## amorphous Y63Sc21Zr9Hf7 oxynitride with 25% N
r2SCAN+rVV10 results
remark: a learned potential made the glass
average Z*(Hf): 4.43 e
average Z*(N): -3.09 e
average Z*(O): -2.55 e
average Z*(Sc): 3.47 e
average Z*(Y): 3.69 e
average Z*(Zr): 4.53 e

## amorphous Hf20La7.3Ti7.3O65.5
r2SCAN+rVV10 results
remark: a learned potential made the glass
average Z*(Hf): 5.01 e
average Z*(La): 4.33 e
average Z*(O): -2.54 e
average Z*(Ti): 4.67 e

## amorphous germanium-antimony-selenium (20 at.% Ge, 14 at.% Sb and 66 at.% Se)
r2SCAN+rVV10 results
remark: a learned potential made the glass
average Z*(Ge): 2.43 e
average Z*(Sb): 2.70 e
average Z*(Se): -1.31 e

## amorphous Ti31.5Pb2.7O65.8
r2SCAN+rVV10 results
remark: a learned potential made the glass
average Z*(O): -2.69 e
average Z*(Pb): 3.52 e
average Z*(Ti): 5.31 e

## amorphous La22.6Zr15O59.3N3.1
r2SCAN+rVV10 results
remark: a learned potential made the glass
average Z*(La): 4.15 e
average Z*(N): -3.12 e
average Z*(O): -2.65 e
average Z*(Zr): 4.85 e

## amorphous germanium-tellurium-sulfur (48 at.% Ge, 37 at.% Te and 15 at.% S)
r2SCAN+rVV10 results
remark: a learned potential made the glass
average Z*(Ge): 2.31 e
average Z*(S): -2.51 e
average Z*(Te): -1.98 e